Calculations on orthorhombic chromium antimonide (CrSb) (Cmcm) with PET-OMat-S (machine-learned potential) yield a unit cell volume of 164.1 Å³, a number of atoms in the cell of 8 and a volume per atom of 20.52 Å³.
With r2SCAN+D3(BJ), we obtain for HfS2Cl2 (C2/m) a conventional cell volume of 455.1 Å³ and a number of formula units Z of 4.